Simulation summary

SrAlInSnO6 in No. 146, +2% biaxial strain in the (11-20) plane by r2SCAN meta-GGA => out-of-plane strain ε_⊥ for the (11-20) orientation -0.939 %